DFT results

crystal  theory  result
In0.375Ga0.625As0.6875Sb0.3125/Ga0.5625In0.4375As interface grown on InP(001)  HSE06 + spin-orbit coupling  conduction band offset ΔEc (positive if lower in In0.375Ga0.625As0.6875Sb0.3125) -0.142 eV; valence band offset ΔEv (positive if lower in Ga0.5625In0.4375As) 0.334 eV; calculated band gap of In0.375Ga0.625As0.6875Sb0.3125 0.435 eV; calculated band gap of Ga0.5625In0.4375As 0.627 eV
Ga0.5Al0.5As/AlP interface grown on GaAs0.625P0.375(001)  HSE06 + spin-orbit coupling  conduction band offset ΔEc (positive if lower in Ga0.5Al0.5As) -0.581 eV; valence band offset ΔEv (positive if lower in AlP) 0.802 eV; calculated band gap of Ga0.5Al0.5As 1.820 eV; calculated band gap of AlP 2.041 eV
In0.1875Ga0.8125As0.6875P0.3125/Ga0.9375Al0.0625As interface grown on GaAs(001)  HSE06 + spin-orbit coupling  conduction band offset ΔEc (positive if lower in In0.1875Ga0.8125As0.6875P0.3125) 0.045 eV; valence band offset ΔEv (positive if lower in Ga0.9375Al0.0625As) -0.058 eV; calculated band gap of In0.1875Ga0.8125As0.6875P0.3125 1.386 eV; calculated band gap of Ga0.9375Al0.0625As 1.373 eV
In0.875Ga0.125As0.8125Sb0.1875/Ga0.375Al0.625Sb interface grown on Ga0.375Al0.625Sb(001)  HSE06 + spin-orbit coupling  conduction band offset ΔEc (positive if lower in In0.875Ga0.125As0.8125Sb0.1875) 1.340 eV; valence band offset ΔEv (positive if lower in Ga0.375Al0.625Sb) -0.139 eV; calculated band gap of In0.875Ga0.125As0.8125Sb0.1875 0.109 eV; calculated band gap of Ga0.375Al0.625Sb 1.310 eV
AlSb0.125As0.875/GaSb0.5625As0.4375 interface grown on InP(001)  HSE06 + spin-orbit coupling  conduction band offset ΔEc (positive if lower in AlSb0.125As0.875) -0.106 eV; valence band offset ΔEv (positive if lower in GaSb0.5625As0.4375) -0.738 eV; calculated band gap of AlSb0.125As0.875 1.54 eV; calculated band gap of GaSb0.5625As0.4375 0.693 eV
In0.3125Al0.6875As/GaAs on GaAs(001)  HSE06 + spin-orbit coupling  conduction band offset ΔEc (positive if lower in In0.3125Al0.6875As) -0.205 eV; valence band offset ΔEv (positive if lower in GaAs) -0.245 eV; calculated band gap of In0.3125Al0.6875As 1.754 eV; calculated band gap of GaAs 1.304 eV
Si0.65625Ge0.21875Sn0.125/Ge interface grown on Si0.65625Ge0.21875Sn0.125(001)  HSE06 + spin-orbit coupling  conduction band offset ΔEc (positive if lower in Si0.65625Ge0.21875Sn0.125) 0.287 eV; valence band offset ΔEv (positive if lower in Ge) -0.374 eV; calculated band gap of Si0.65625Ge0.21875Sn0.125 0.797 eV; calculated band gap of Ge 0.710 eV
Ga0.8125In0.1875Sb/In0.125Al0.75Ga0.125Sb interface grown on InAs(001)  HSE06 + spin-orbit coupling  conduction band offset ΔEc (positive if lower in Ga0.8125In0.1875Sb) 0.469 eV; valence band offset ΔEv (positive if lower in In0.125Al0.75Ga0.125Sb) 0.345 eV; calculated band gap of Ga0.8125In0.1875Sb 0.439 eV; calculated band gap of In0.125Al0.75Ga0.125Sb 1.25 eV